Computed values

We ran r2SCAN+rVV10 on monoclinic Sr2GaBiP (space group No. 11) and found that its energy above hull is 78 meV/atom, its cohesive energy is 3.52 eV/atom, its states at Fermi level is 0.41 per eV per atom, its unenhanced Sommerfeld coefficient is 4.85 mJ/(mol K²), its density is 5.21 g/cm³ and its formation energy with spin-orbit coupling is -0.905 eV/atom.

When B1 titanium(II) oxide (TiO) is calculated with PBEsol+DMFT, the electronic heat capacity coefficient γ is 4.420 mJ/(mol K²).

When hexagonal Y2Fe3Si (space group No. 194) is calculated with r²SCAN, the energy above hull is 88 meV/atom, the cohesive energy is 4.75 eV/atom, the states at Fermi level is 0.12 per eV per atom, the unenhanced Sommerfeld coefficient is 1.74 mJ/(mol K²) and the density is 6.23 g/cm³.

When tetragonal MgTaCo2 (space group No. 123) is calculated with PBEsol+DMFT, the electronic heat capacity coefficient γ is 15.660 mJ/(mol K²).

When orthorhombic ruthenium monosilicide (RuSi) (space group No. 62) (using the PtSi cell parameters) is calculated with PBEsol+DMFT, the electronic heat capacity coefficient γ is 5.080 mJ/(mol K²).

When Mg4Al (space group Immm) is calculated with GGA-PBEsol, the lowest optical phonon at the zone centre (negative if imaginary) is 95.56 cm⁻¹, the mean linear thermal expansion coefficient at 300 K is 22.92 10⁻⁶/K, the mean Grüneisen parameter at 300 K is 1.625, the heat capacity at constant pressure at 300 K is 122.15 J/(mol K) and the entropy at 298.15 K is 155.10 J/(mol K).

We ran PBEsol+DMFT on TiIr2 (space group Cmcm) and found that its electronic heat capacity coefficient γ is 7.179 mJ/(mol K²).

We ran r²SCAN on Ti3TaC4 (space group Cmmm) and found that its vibrational entropy (100 K) is 20.0 J/(mol K), its vibrational entropy (200 K) is 68.0 J/(mol K), its vibrational entropy (298 K) is 116.0 J/(mol K), its vibrational entropy (600 K) is 229.6 J/(mol K) and its vibrational entropy (1000 K) is 325.6 J/(mol K).

We ran r²SCAN on hexagonal HfNiC (space group No. 189) and found that its energy above hull is 362 meV/atom, its cohesive energy is 6.57 eV/atom, its states at Fermi level is 0.12 per eV per atom, its unenhanced Sommerfeld coefficient is 0.87 mJ/(mol K²), its density is 12.41 g/cm³ and its formation energy with spin-orbit coupling is -0.362 eV/atom.

When orthorhombic YMg5Cu2 (space group No. 71) is calculated with r²SCAN, the energy above hull is 46 meV/atom, the cohesive energy is 2.64 eV/atom, the states at Fermi level is 0.51 per eV per atom, the unenhanced Sommerfeld coefficient is 9.60 mJ/(mol K²) and the density is 3.42 g/cm³.

We ran r²SCAN on Hf2ZrFe (space group Cmcm) and found that its energy above hull is 92 meV/atom, its cohesive energy is 5.79 eV/atom, its states at Fermi level is 0.94 per eV per atom, its unenhanced Sommerfeld coefficient is 8.88 mJ/(mol K²), its density is 10.64 g/cm³ and its formation energy with spin-orbit coupling is -0.023 eV/atom.

We ran r²SCAN on tetragonal Ba4Ru3O10 (space group No. 139) and found that its energy above hull is 22 meV/atom, its cohesive energy is 5.40 eV/atom, its states at Fermi level is 0.19 per eV per atom, its unenhanced Sommerfeld coefficient is 7.8 mJ/(mol K²) and its density is 7.09 g/cm³.